formula & symmetry & case & method & remark & result \\
\hline
Al3B4DyO12 & R32, No. 155 & T/K = 600 & DFT-r2SCAN & - & lattice thermal conductivity κ_L 5.2 W/mK; κ_lat without phonon-isotope scattering 5.2 W/mK; lattice thermal conductivity at a crystallite size of 100 nm 4.6 W/mK; thermal diffusivity due to phonons 1.4 mm²/s; ρc_v 3.82 MJ/(m³ K); anharmonic phonon linewidth as a percentage of phonon frequency (weighted by heat capacity) 2.4 \\
O7PbTi3 & P21/m, No. 11 & Tl_Pb defect & r2SCAN with HSE06 band edges & - & transition level ε(-/+) measured from the VBM 1.32 eV; transition level ε(-/+) measured down from the CBM 1.99 eV \\
CaMn2O6Y & Pmn21, No. 31 & - & r2SCAN+U & - & elastic tensor component C11 281 GPa; elastic tensor component C12 146 GPa; elastic tensor component C13 151 GPa; elastic tensor component C22 273 GPa; elastic tensor component C23 126 GPa; elastic tensor component C33 290 GPa \\
KNbO3 & P4mm, No. 99 & Ru_Nb defect, substitution level 1/8 & optB88-vdW & doubtful: it includes the strain energy of another functional's geometry & ΔE_sub 7.10 eV \\